First-principles data

DFT (r2SCAN) gives amorphous Co$_{0.74}$B$_{0.14}$Si$_{0.07}$Ti$_{0.05}$ alloy (remark: a learned potential made the glass) a vibrational entropy at 300 K of 3.12 k_B per atom and a ZPVE of 46.4 meV atom⁻¹.
r2SCAN+rVV10 predicts that a-Te$_{0.84}$Ga$_{0.09}$Ge$_{0.07}$ (remark: a learned potential made the glass) has a vibrational entropy at 300 K of 5.92 k_B per atom and a ZPVE of 18.4 meV atom⁻¹.
r2SCAN+rVV10 predicts that amorphous Ta68Hf18Y14 oxide (remark: a learned potential made the glass) has a vibrational entropy at 300 K of 2.48 k_B per atom and a ZPVE of 69.9 meV atom⁻¹.
r2SCAN+rVV10 gives amorphous Si68H32 at 1.842 g/cm³ (remark: a learned potential made the glass; the alloy has partly unmixed) a vibrational entropy at 300 K of 1.98 k_B per atom and a ZPVE of 106 meV atom⁻¹.
DFT (r2SCAN) gives amorphous Fe-B-Co alloy (10 at.% B and 10 at.% Co, balance Fe) (remark: a learned potential made the glass) a vibrational entropy at 300 K of 3.27 k_B per atom and a ZPVE of 42.5 meV atom⁻¹.
r2SCAN+rVV10 predicts that a-Ta$_{0.74}$Ti$_{0.26}$O$_{2.37}$ (remark: a learned potential made the glass) has a vibrational entropy at 300 K of 2.36 k_B per atom and a ZPVE of 72.5 meV atom⁻¹.
r2SCAN+rVV10 gives a-Si$_{0.82}$Y$_{0.18}$O$_{1.91}$ (remark: a learned potential made the glass) a vibrational entropy at 300 K of 1.85 k_B per atom and a ZPVE of 97.6 meV atom⁻¹.
r2SCAN+rVV10 gives a-Te$_{0.61}$As$_{0.39}$ (remark: a learned potential made the glass) a vibrational entropy at 300 K of 5.69 k_B per atom and a ZPVE of 20.3 meV atom⁻¹.
r2SCAN+rVV10 predicts that a-Hf$_{0.74}$Ti$_{0.14}$La$_{0.12}$O$_{1.94}$ (remark: a learned potential made the glass) has a vibrational entropy at 300 K of 2.48 k_B per atom and a ZPVE of 66.8 meV atom⁻¹.
r2SCAN+rVV10 gives a-Si-C (36 at.% C, balance Si, ρ = 2.618 g/cm³) (remark: a learned potential made the glass) a vibrational entropy at 300 K of 1.64 k_B per atom and a ZPVE of 86.1 meV atom⁻¹.
DFT (r2SCAN) predicts that amorphous Zr62Ni21Cu17 (remark: a learned potential made the glass) has a vibrational entropy at 300 K of 4.55 k_B per atom and a ZPVE of 26.0 meV atom⁻¹.
r2SCAN+rVV10 predicts that a-Nb$_{0.78}$La$_{0.22}$O$_{2.28}$ (remark: a learned potential made the glass) has a vibrational entropy at 300 K of 2.47 k_B per atom and a ZPVE of 68.6 meV atom⁻¹.
DFT (r2SCAN) gives amorphous Ni$_{0.67}$Ca$_{0.16}$P$_{0.12}$W$_{0.05}$ alloy (remark: a learned potential made the glass) a vibrational entropy at 300 K of 3.73 k_B per atom and a ZPVE of 36.1 meV atom⁻¹.
r2SCAN+rVV10 predicts that amorphous Si76Na24 oxide (remark: a learned potential made the glass; the cells have voids) has a vibrational entropy at 300 K of 1.95 k_B per atom and a ZPVE of 96.4 meV atom⁻¹.
r2SCAN+rVV10 gives a-ZnInSnO$_{x}$ (Zn:In:Sn = 79:13:8) (remark: a learned potential made the glass) a vibrational entropy at 300 K of 2.78 k_B per atom and a ZPVE of 58.4 meV atom⁻¹.
DFT (r2SCAN) gives amorphous Ni$_{0.76}$P$_{0.14}$Ta$_{0.1}$ alloy (remark: a learned potential made the glass) a vibrational entropy at 300 K of 3.61 k_B per atom and a ZPVE of 38.0 meV atom⁻¹.